- tetragonal Pd2Sc3 in P4/mbm: r²SCAN λ at the reflectance dip 430 nm, reflectance at the dip 35 %
- hexagonal GaNa3K6Sb4 in P6_3/mmc, Eu-for-Na substitution: r2SCAN+rVV10 with HSE06 band edges E(0/+) - E_VBM 1.27 eV, E_CBM - E(0/+) 0.11 eV
- InAl2N3 in P3m1, +3% uniaxial strain along [0001]: PBEsol+D3(BJ) mean atomic volume 12 Å3/atom
- orthorhombic Ga3PdLa2 in Fmmm: r²SCAN second-order elastic constant C44 39.0 GPa
- orthorhombic Fe2SrAsN in Cmcm: r²SCAN elastic shear modulus 68.3 GPa, modulus of elasticity in tension 166 GPa, transverse contraction ratio 0.21, density ρ 6.15 g/cc, inverse volume compressibility 96.4 GPa, universal anisotropic index 0.30
- orthorhombic Ta2C (ditantalum carbide) in Pnnm, neutral vacant Ta site, Ta-rich: r²SCAN formation energy before geometry optimization 5.53 eV, variation of the total magnetic moment 0.0 μ_B
- CaO2 in C2/c, Sr substituting for Ca, 1 in 18: r2SCANh theoretical widest band gap in the vicinity of the Fermi level 4.777 eV, theoretical energy gap between occupied and unoccupied states 4.777 eV
- orthorhombic VSrTlO4 in P2_12_12_1, at 300 K: r²SCAN frequency below which phonons contribute 50% of κ_L in 100 nm grains 37 cm-1, frequency below which phonons contribute 90% of κ_L in 100 nm grains 335 cm-1